Simulation summary

HSE06 predicts that Ac2CoMnO6 (Fm-3m) has a calculated minimum direct energy gap of 2.98 eV and a calculated fundamental gap including spin–orbit effects of 2.04 eV.